DFT results

We ran r²SCAN+rVV10 and r²SCAN on triclinic In2ZnTe2Se2 (No. 1) (remark: signs depend on the cell's orientation) and found that its piezoelectric coefficient d11 is -2.5 pC/N, its piezoelectric coefficient d12 is 1.2 pC/N, its piezoelectric coefficient d13 is 1.1 pC/N, its piezoelectric coefficient d14 is 5.8 pC/N, its piezoelectric coefficient d15 is -2.1 pC/N and its piezoelectric coefficient d16 is 0.4 pC/N.

When orthorhombic ZnBeTe2 (zinc beryllium telluride) (No. 33) is calculated with r²SCAN+rVV10 and r²SCAN (remark: signs depend on the cell's orientation), the piezoelectric coefficient d15 is -0.6 pC/N, the piezoelectric coefficient d24 is -0.9 pC/N, the piezoelectric coefficient d31 is -0.5 pC/N, the piezoelectric coefficient d32 is -0.6 pC/N and the piezoelectric coefficient d33 is 1.8 pC/N.

We ran r2SCAN on cubic TiMnIrSi (titanium manganese iridium silicide) (No. 216) (remark: signs depend on the cell's orientation) and found that its piezoelectric coefficient d14 is -5.2 pC/N.

We ran r2SCAN on trigonal NbGa3Ca3Si2O14 (No. 150) (remark: signs depend on the cell's orientation) and found that its piezoelectric coefficient d11 is -2.6 pC/N and its piezoelectric coefficient d14 is 35.5 pC/N.

We ran r2SCAN on tetragonal Cd5OS4 (No. 119) (remark: signs depend on the cell's orientation) and found that its piezoelectric coefficient d15 is -19.0 pC/N and its piezoelectric coefficient d31 is -8.1 pC/N.

We ran r²SCAN+U and HSE06 on triclinic Mg2InWO6 (magnesium indium tungsten oxide) (No. 1) (remark: signs depend on the cell's orientation) and found that its piezoelectric coefficient d11 is 0.0 pC/N, its piezoelectric coefficient d12 is 1.7 pC/N, its piezoelectric coefficient d13 is 0.0 pC/N, its piezoelectric coefficient d14 is -0.6 pC/N, its piezoelectric coefficient d15 is 6.8 pC/N and its piezoelectric coefficient d16 is -4.8 pC/N.

We ran r²SCAN+rVV10 and r²SCAN on orthorhombic Ba2MgP2 (barium magnesium phosphide) (No. 36) (remark: signs depend on the cell's orientation) and found that its piezoelectric coefficient d15 is -1.3 pC/N, its piezoelectric coefficient d24 is -15.9 pC/N, its piezoelectric coefficient d31 is -0.3 pC/N, its piezoelectric coefficient d32 is -10.5 pC/N and its piezoelectric coefficient d33 is 11.0 pC/N.

We ran r²SCAN+rVV10 and r²SCAN on orthorhombic MoMgTeO6 (No. 18) (remark: signs depend on the cell's orientation) and found that its piezoelectric coefficient d14 is 1.2 pC/N, its piezoelectric coefficient d25 is -4.0 pC/N and its piezoelectric coefficient d36 is -0.7 pC/N.